DFT results

We ran DFT (PBE) on hexagonal CaAgGe (P-62m, #189) and found that its cell volume (Z = 3) is 197.4 Å³ and its volume per atom is 21.94 Å³.